Calculated properties

Formula & Space group & Case & Method & Remark & Surface formation energy [J m-2] \\
\hline
(111) cubic Ta2NbIr surface & Fm-3m, no. 225 & - & r²SCAN & - & 3.10 \\
ScNb2Si2 & P4/mbm & (100) surface, 13.7 Å film & r²SCAN & - & 2.67 \\
(100) tetragonal TiGeO4 surface & I-4m2, no. 119 & 3.7 Å film & GGA-PBEsol & - & 0.66 \\
(11-20) rhombohedral Zr3TaCo8 surface & R3m, no. 160 & - & r²SCAN & - & 2.48 \\
(111) cubic ordered In0.75Ga0.25Sb surface & P-43m, no. 215 & - & r²SCAN+rVV10 & - & 0.45 \\
(510) monoclinic TlTaO3F2 surface & Cc, no. 9 & - & r²SCAN & perhaps lowered by a distortion & 0.79 \\
(20-1) monoclinic Li3NiIr5Zn surface & Cm, no. 8 & no spin & GGA-PBEsol & - & 1.66 \\
(11-20) rhombohedral Ti2Mo3 surface & R-3m, no. 166 & 11.0 Å film & HSE06 & doubtful: it includes the strain energy of another functional's geometry & 2.58 \\
Ca2In & Pnma & (010) surface & GGA-PBEsol & - & 0.71 \\
(001) orthorhombic Co6GaAl5 surface & Cmmm, no. 65 & terminated by a half layer of GaAl2 over 3 Co & r²SCAN & - & 2.89 \\
(331) cubic AuZnAl surface & F-43m, no. 216 & - & r²SCAN & - & 1.08 \\
Cu2SnS3 & Cc & (001) surface & r²SCAN+rVV10 & - & 0.48 \\
(10-14) rhombohedral Y2NS surface & R-3m, no. 166 & terminated by Y over NS & r²SCAN & - & 0.89 \\
(11-20) hexagonal SrHOBr surface & P6_3mc, no. 186 & 6.2 Å film & GGA-PBEsol & - & 0.43 \\
(211) tetragonal MgAl2SiP4 surface & I-42m, no. 121 & - & r²SCAN & - & 1.12 \\
(210) orthorhombic Nb5MoBiSb surface & Pmm2, no. 25 & - & r²SCAN & - & 2.05 \\